Calculated properties

1. CsDyCdSe3 [Cmcm], at 600 K: r2SCAN+rVV10 cubic forces at classical thermal displacements percent of harmonic 30, four phonon percent of heat carrying phonons scattering 23, tunnelling percent of conductivity 16
2. Mg3 O4 V1 [P2/c, No. 13], temperature: 600 K: r2SCAN+U frequency below which heat is carried in 100 nm grains (50%) 174 cm-1, frequency below which heat is carried in 100 nm grains (90%) 347 cm-1
3. RbK3Ru2O8 [P-3m1]: r²SCAN net magnetic moment 0.00 μB per atom
4. Eu1 Pd2 Pt3 [P6/mmm, No. 191]: r²SCAN field gradient Vzz (Pd) -4.62 ×10²¹ V/m², field gradient's asymmetry (Pd) 0.03
5. Br4 Li2 Mn1 [Cmmm, No. 65]: r2SCAN+U mean Bader basin volume (Li) 4.0 Å³, mean Bader basin volume (Mn) 12.2 Å³, mean Bader basin volume (Br) 36.7 Å³
6. Na2Mn2(C2O4)3·2H2O [P21/c]: r2SCAN+U+rVV10 energy above hull 83 meV/atom, density 2.36 g/cm³
7. film of fcc Cu(110) on tetragonal GeO2(110): r2SCAN+rVV10 with HSE06 band edges (remark: this method failed a lab check: a barrier's change between two metals on one substrate) electron barrier 0.611 eV, hole barrier 3.14 eV
8. tetragonal SrWO4(001)/cubic FeS2(100) heterostructure: r2SCAN+rVV10 with HSE06 band edges valence offset (film less substrate) -2.61 eV, conduction offset (film less substrate) 1.10 eV